DFT results

At the r²SCAN level, LiAgZn₄Al₂O₈ in P2₁ shows a magnetic moment per formula unit of 0.00 μB. According to r²SCAN, Th2NiC2 in I4/mmm has a magnetic moment per formula unit of 0.00 μB. According to GGA-PBE, NiAu in R-3m has a magnetic moment per formula unit of 0.43 μB. According to r²SCAN, CaGdZn4 in Imm2 has a magnetic moment per formula unit of 0.00 μB. At the HSE level, tetragonal SrWO₄ shows a magnetic moment per formula unit of 0.00 μB. According to r²SCAN+rVV10, LaLuBiO2 in P4/mmm has a magnetic moment per formula unit of 0.00 μB. According to GGA-PBE, TaO(AsO₄) in P4/n has a magnetic moment per formula unit of 0.00 μB. At the r²SCAN level, YPt₄In₄ in P6₃/mmc shows a magnetic moment per formula unit of 0.00 μB. According to r²SCAN, TaMnSb in I4/mmm has a magnetic moment per formula unit of 3.9 μB. At the r²SCAN+SOC level, KRuF₆ in P312 (remark: another spin order may be lower) shows a magnetic moment per formula unit of 2.99 μB. According to PBE+U, Ca₃ScMnO₆ in C2/c (remark: another spin order may be lower) has a magnetic moment per formula unit of 4.00 μB. According to r²SCAN, SnGeMo₂O₈ in Imm2 (remark: not the ground state) has a magnetic moment per formula unit of 4.00 μB. At the r²SCAN level, Co4ZnAl5 in P4/mmm shows a magnetic moment per formula unit of 0.00 μB. At the HSEsol level, SrPbTi2O6 in Amm2 shows a magnetic moment per formula unit of 0.00 μB. At the r²SCAN+rVV10 level, Li₂MgSnTe₄ in I-42m shows a magnetic moment per formula unit of 0.00 μB. According to BLYP+SOC, Sr₂NiO₂F₂ in I4/mmm (remark: another spin order may be lower) has a magnetic moment per formula unit of 0.70 μB.